First-principles data

r²SCAN predicts that orthorhombic GaPO₄ in C222₁ has a G of 25 GPa and an elastic modulus of 53 GPa.

r2SCAN+rVV10 gives tetragonal CsSH in I4/m a band gap pressure coefficient of -51.1 meV/GPa, a theoretical dE_g/d ln V of 0.93 eV, a theoretical dE_g^dir/d ln V of 0.93 eV and a bulk modulus (K) of 18.2 GPa.

r2SCAN+rVV10 gives trigonal K₂SnAs₂S₆ in P3̄ an rms vibrational amplitude of potassium in the c direction at 298 K of 0.134 Å, a K RMS displacement ⊥ c at 298 K of 0.184 Å, an rms vibrational amplitude of tin in the c direction at 298 K of 0.126 Å, a Sn RMS displacement ⊥ c at 298 K of 0.094 Å, an rms vibrational amplitude of arsenic in the c direction at 298 K of 0.117 Å and an As RMS displacement ⊥ c at 298 K of 0.117 Å.

r²SCAN predicts that monoclinic Ca₃Cu₃Zn in C2/m has a free-carrier plasma frequency of 3.67 eV, a √⟨v_F²⟩ of 4.80 ×10⁵ m/s, a ρ·λ of 18.9 ×10⁻¹⁶ Ω m², a smallest principal plasma frequency of 2.77 eV, a highest plasma frequency ω_p in any direction of 4.25 eV and a resistivity–mean free path product along the best axis of 15.1 ×10⁻¹⁶ Ω m².

r²SCAN predicts that orthorhombic Fe₃Pt₄Ga in Pmmm has a G of 73.4 GPa, an elastic modulus of 197 GPa, a transverse contraction ratio of 0.34, a mass per unit volume of 14.9 g/cm^3, a bulk modulus (K) of 209 GPa and an elastic anisotropy (universal index) of 0.44.

vdW-DF3-opt2 predicts that substitutional Ta on the Ca site in tetragonal Sr₂CaAu₂ in P4/mbm (1 in 6) (remark: doubtful: it includes the strain energy of another functional's geometry) has a substitution energy of 3.44 eV.

r²SCAN gives tetragonal La₅Co₂Ag in I4/mcm a La 5d PDOS per atom integrated over occupied states of 2.3, a normalized first moment of the occupied La 5d projected density of states about E_F of -1.52 eV, a La 4f PDOS per atom integrated over occupied states of 0.2, a normalized first moment of the occupied La 4f projected density of states about E_F of -1.12 eV, a Co 3d PDOS per atom integrated over occupied states of 7.8 and a normalized first moment of the occupied Co 3d projected density of states about E_F of -1.71 eV.

r²SCAN gives Li2MoO3(TeO3) in P21/c an O 2p PDOS per atom integrated over occupied states of 4.9 and a centre of gravity of the occupied O 2p states with respect to the top of the valence band of -2.47 eV.

r2SCAN+rVV10 predicts that trigonal Mg₂In₂Se₅ in P3̄m1 (at 300 K) has a median mean free path of heat-carrying phonons of 33 nm, a median group velocity v_g of the heat carriers of 1.8 km s⁻¹ and a median relaxation time of heat-carrying phonons of 17 ps.

r2SCAN+rVV10 gives amorphous Si62Al38 oxynitride with 15% N (remark: a learned potential made the glass; the cells have voids; this method failed its lab check; its conductivities tend to be low) an Allen-Feldman thermal conductivity at 600 K of 1.32 W/(m·K).

r²SCAN predicts that monoclinic Zn₂InGaO₅ in Cm has a G of 56.2 GPa, an elastic modulus of 151 GPa, a transverse contraction ratio of 0.34, a mass per unit volume of 6.20 g/cm^3, a bulk modulus (K) of 158 GPa and an elastic anisotropy (universal index) of 0.11.

r2SCAN+rVV10 gives hexagonal InTaSe₂ in P6̄m2 an average volume per atom of 23.4 Å^3/atom.

r²SCAN gives trigonal Na₂Al₂SnO₆ in P3̄1m an electron density-of-states effective mass of 0.43 m₀, an effective density of states in the conduction band at 300 K of 7.2e+18 cm⁻³, an E_CB2 − E_CB1 of 3.45 eV, a m_h of 5.7 m₀, a m_h* (DOS) of 12 m₀ and an effective valence band density of states (300 K) of 1.1e+21 cm⁻³.

MS-PBEl gives rhombohedral VFeF₆ in R3̄ (+2% biaxial strain in the (0001) plane) a theoretical bandgap of 0.00 eV.

r2SCAN+rVV10 predicts that monoclinic Sr₂Si₂Se₅ in P2₁/c has an elastic constant C44 of 24.8 GPa, an elastic constant C55 of 30.0 GPa, an elastic constant C66 of 17.8 GPa, an elastic constant C15 of 3.4 GPa, an elastic constant C25 of 0.1 GPa and an elastic constant C35 of 6.5 GPa.

r²SCAN gives tetragonal InBAl₂Sb₄ in I4̄ a mass per unit volume of 5.031 g/cm^3, an average nearest-neighbour interatomic distance of 2.478 Å, an a of 6.040 Å, a unit-cell parameter c of 12.06 Å and a B-site bond length averaged over the 4 nearest neighbours of 2.330 Å.

r2SCAN shifted to the HSE06 gap predicts that trigonal YSiBO₅ in P3₁ has a n_o(589 nm) of 1.75 and an index of refraction for c-polarized light (589 nm) of 1.77.

r2SCAN+rVV10 gives tetragonal Ti(CO₃)₂ in I4̄2d an enthalpy of formation of -1.91 eV/atom.

r2SCAN+U+rVV10 predicts that monoclinic LiV₂I₆ in C2 has a μ_0M of 0.20 T.

r2SCAN+rVV10 predicts that cubic Rb₂SiCl₆ in Fm3̄m has an average QTAIM charge of Rb of 0.87 e, an average QTAIM charge of Si of 2.87 e and an average QTAIM charge of Cl of -0.77 e.

r2SCAN+rVV10 gives Pb4H8N2S2 in C2/c (on the lattice of Sn4H8N2S2) a conduction-band effective mass of 0.58 m₀.

r²SCAN gives a random alloy of Ir0.492Au0.508 in Fm-3m an average volume per atom of 15.8 Å^3/atom.

r2SCAN shifted to the HSE06 gap + SOC predicts that SrPb2I6 in C2/m has a theoretical onset–gap separation (E_onset − E_gap) of 0.03 eV, a direct absorption edge (α = 10 μm⁻¹) of 3.03 eV, an absorption coefficient at 589 nm from direct transitions of 0.00 per μm and an ideal solar cell efficiency for a 0.5 μm thick absorber with direct absorption only of 9.2 %.

r²SCAN predicts that monoclinic Ca₂AsPO₇ in Cm has an elastic constant C11 of 161 GPa, an elastic constant C12 of 42.7 GPa, an elastic constant C13 of 59.0 GPa, an elastic constant C22 of 130 GPa, an elastic constant C23 of 80.6 GPa and an elastic constant C33 of 127 GPa.